When an arsenic–chlorine defect pair (As_{Si}–Cl_{i}) in diamond cubic silicon is calculated with hybrid DFT (HSE06), the transition level above valence band (+2/0) is 0.46 eV and the transition level below conduction band (+2/0) is 0.68 eV.
When BaCaFeF7 (P21/c, #14) is calculated with r²SCAN+U, the quadrupole coupling size (Ca) is 2.48 MHz, the highest NQR line (Ca) is 0.520 MHz, the field gradient Vzz (Fe) is -2.70 ×10²¹ V/m² and the field gradient's asymmetry (Fe) is 0.96.
When chalcopyrite copper indium sulfide (I-42d, #122) (at T = 300 K) is calculated with DFT (r2SCAN), the lattice thermal conductivity (a) is 8.9 W/(m K), the lattice thermal conductivity (b) is 8.9 W/(m K) and the lattice thermal conductivity (c) is 9.6 W/(m K). In experiments on it, the thermal conductivity is 0.037 W/(cm K) (chalcopyrite).
We ran DFT (r2SCAN) on CaIr2Si2 (P4/nmm) and found that its reflectance (450 nm) is 49 %, its reflectance (550 nm) is 53 %, its reflectance (633 nm) is 55 % and its reflectance (650 nm) is 56 %.
When single-layer WSe2 covered by Ta0.8Sn0.2O2.4 is calculated with DFT (r2SCAN) (remark: a learned potential made the glass; this method failed its lab check), the insulator density is 6.670 g/cm³ and the insulator's optical permittivity is 3.860.
When LaBi3Se6 (P21/m, #11) is calculated with r²SCAN+rVV10, the hole mass (along c) is 0.55 m_e, the hole mass (along b) is 1.1 m_e and the hole mass (normal to the bc plane) is 9.9 m_e.
We ran DFT (r2SCAN) on Ag4Au3Sn (Immm, #71) and found that its colour CIELAB (L*) is 91, its colour CIELAB (a*) is -2, its colour CIELAB (b*) is 15 and its colour CIELAB (C*) is 15.
When n-type carriers in La3GaO6 (Cmc21, #36) is calculated with r²SCAN+SOC, the highest power factor over relaxation time (300 K) is 3.0 ×10¹⁰ W/(m K² s), the highest power factor over relaxation time (600 K) is 6.9 ×10¹⁰ W/(m K² s) and the highest power factor over relaxation time (900 K) is 9.6 ×10¹⁰ W/(m K² s).
When Lu3Rh9Sn3Si2 (P-62m, #189) is calculated with DFT (r2SCAN) (remark: metallic, and in good metals electrons carry most of the heat), the bulk over shear modulus is 2.12, the longitudinal sound speed is 5.08 km/s, the transverse sound speed is 2.73 km/s, the mean sound speed is 3.05 km/s, the Debye temperature is 357 K and the minimum lattice thermal conductivity is 0.90 W/(m K).
We ran EV93 on copper(I) tetracyanoborate (CuBC4N4) (P-43m, #215) and found that its mean electronic relative permittivity is 3.174, its long-wavelength refractive index (mean over directions) is 1.782 and its birefringence (extraordinary less ordinary index) is 0.000.
When SrMnBr4 (Cccm, #66) is calculated with r²SCAN+U+rVV10 shifted to the HSE06 gap, the refractive index at 589 nm (along a) is 1.79, the refractive index at 589 nm (along b) is 1.80 and the refractive index at 589 nm (along c) is 1.81.
When Hf6ON (R-3) (temperature: 300, grain: 20, mass of: O, mass: 64.0) is calculated with Boltzmann equation in r²SCAN, with O's mass set to 64 (remark: without scattering by electrons; metallic, and in good metals electrons carry most of the heat; the lattice part leaves out scattering by electrons, so may be too high), the lattice thermal conductivity along b at 300 K by the Boltzmann equation in r2SCAN, with one element's mass changed is 10.85 W/(m K), the lattice thermal conductivity along c at 300 K by the Boltzmann equation in r2SCAN, with one element's mass changed is 13.15 W/(m K) and the mean lattice thermal conductivity in grains of 20 nm at 300 K by the Boltzmann equation in r2SCAN, with one element's mass changed is 4.02 W/(m K).
When Ca13Rh2 (P-1, #2) is calculated with DFT (r2SCAN), the field gradient Vzz (Rh) is -0.70 ×10²¹ V/m² and the field gradient's asymmetry (Rh) is 0.80.
When Mg2HgS2Te (I-4m2) is calculated with hybrid DFT (HSE06), the calculated smallest direct gap is 1.962 eV.
When the hydrogen interstitial (H_{i}) in hafnium titanate (HfTiO4) (P2/c, #13) (optimal growth conditions for forming the defect) is calculated with r²SCAN with HSE06 band edges, the formation energy with Fermi level at valence band top (charge +1) is -1.96 eV and the formation energy with Fermi level at valence band top (charge -1) is 5.96 eV.
When W2Se3S (P-6m2, #187) (at T = 300 K) is calculated with r²SCAN+rVV10, the median speed (heat carriers along the worst direction) is 1.3 km/s and the median lifetime (heat carriers along the worst direction) is 140 ps.